DFT results

Calculations on YAg$_4$Zn (C2/m, #12) with r²SCAN yield a unit cell volume of 457.7 Å³, a number of atoms in the cell of 24 and a volume per atom of 19.07 Å³.
Calculations on La$_2$Pt$_3$AuSnSi$_3$ (P1, #1) with GGA-PBEsol yield a cell volume of 196.6 Å³ and a number of atoms in the cell of 10.
Calculations on M-fergusonite LuNbO$_4$ with r²SCAN yield a conventional cell volume (24 atoms) of 284.6 Å³.
Calculations on InAl2Sb3 (C2) with r²SCAN yield a cell volume V (24 atoms) of 750.6 Å³.
With WC, we obtain for delafossite CuAlO$_2$ (R-3m, #166) a cell volume V (hexagonal axes, Z = 3) of 119.2 Å³.
Calculations on Ti$_3$Ru (P4/mmm, #123) with HSE12s+SOC yield a volume of the unit cell (Z = 1) of 62.66 Å³.
Calculations on AuICl (C2/c, #15) with r²SCAN yield a unit-cell volume (24 atoms) of 855.8 Å³ and a volume per atom of 35.66 Å³.
Calculations on InGa$_3$Te$_2$Se$_2$ (R3m, #160) with DFT-LDA yield a unit cell volume (hexagonal axes, 24 atoms) of 657.3 Å³.
Calculations on Bi$_3$AsTe$_6$ (R3m, #160) with r2SCAN+D3(BJ) yield a unit-cell volume (hexagonal axes) of 991.8 Å³, a number of atoms in the cell of 30 and a volume per atom of 33.06 Å³.
With HSE, we obtain for Rb$_4$Cu$_3$AuO$_8$ (Cm, #8) a unit cell volume (32 atoms) of 653.3 Å³.
With WC, we obtain for Zr3BC3 (P4/mmm) a unit cell volume (7 atoms) of 85.21 Å³ and a volume per atom of 12.17 Å³.
With HSE, we obtain for Ta$_4$Pd (Fmmm, #69) a unit cell volume of 347.6 Å³ and a number of formula units Z of 4.
Calculations on Mg$_6$SbPAs$_2$ (Fmm2, #42) with PET-OMat-S (machine-learned potential) yield a unit cell volume of 997.5 Å³ and a number of formula units Z of 4.
With r²SCAN, we obtain for LiCu$_2$Mn$_6$Te$_9$ (P3m1, #156) a cell volume V (Z = 1) of 443.5 Å³.
Calculations on BaScThZrN$_4$ (P2/m, #10) with r²SCAN yield a unit-cell volume of 246.2 Å³, a number of atoms in the cell of 16 and a volume per atom of 15.39 Å³.
Calculations on half-Heusler LuPtSb (F-43m, #216) with GGA-PBEsol yield a unit cell volume (Z = 4) of 268.6 Å³.
Calculations on α-PtO$_2$ (P-3m1, #164) with r2SCAN+rVV10 yield a unit cell volume (Z = 1) of 34.14 Å³.
Calculations on Ba$_3$SeO$_6$ (R-3, #148) with r2SCANh yield a unit cell volume (hexagonal axes, Z = 3) of 471.0 Å³ and a volume per atom of 15.70 Å³.
With optB88-vdW, we obtain for CsZnTlF$_4$ (I4mm, #107) a unit cell volume of 255.6 Å³, a number of atoms in the cell of 14 and a volume per atom of 18.26 Å³.
With BEEF-vdW, we obtain for CoMoSe$_4$ (P2/c, #13) a volume of the unit cell (Z = 2) of 230.7 Å³.
Calculations on BaCu$_2$Ga$_2$ (I4/mmm, #139) with vdW-DF2 yield a cell volume V of 238.1 Å³ and a number of formula units Z of 2.
With GGA-PBEsol, we obtain for Heusler Mn$_2$VAl (Fm-3m, #225) (remark: doubtful) a volume of the unit cell (Z = 4) of 189.1 Å³.
With HSE, we obtain for VWSi$_2$C$_4$ (P3m1, #156) a unit cell volume (8 atoms) of 88.12 Å³ and a volume per atom of 11.01 Å³.
With r2SCAN+rVV10, we obtain for HgCdTe2 (Pbam) a unit cell volume (16 atoms) of 541.1 Å³.
Calculations on In$_2$Al$_2$AsP$_3$ (R3m, #160) with PET-MAD-S 1.6 (machine-learned potential) yield a cell volume V (hexagonal axes, 24 atoms) of 567.4 Å³ and a volume per atom of 23.64 Å³.
Calculations on Li$_{14}$Mn$_2$O$_9$ (P-3, #147) with HISS yield a cell volume of 231.1 Å³, a number of atoms in the cell of 25 and a volume per atom of 9.242 Å³.
Calculations on Pd$_{13}$Te$_3$ (Fd-3m, #227) with r²SCAN yield a volume of the conventional unit cell (128 atoms) of 2092 Å³.
With r2SCAN+U, we obtain for TiAsO4 (Cm) a conventional cell volume (Z = 4) of 313.4 Å³.
Calculations on ScAlO$_3$ (Cm, #8) with GGA-PBE yield a unit cell volume (Z = 4) of 229.4 Å³ and a volume per atom of 11.47 Å³.
With optB88-vdW, we obtain for Rb3NaAg2Bi2 (Pm) a conventional cell volume (8 atoms) of 292.2 Å³ and a volume per atom of 36.52 Å³.
With MS0, we obtain for NiAs-type CrTe a unit cell volume (4 atoms) of 92.74 Å³.
With PET-OMat-S (machine-learned potential), we obtain for PbMnCdF$_6$ (P312, #149) a unit cell volume (9 atoms) of 152.2 Å³.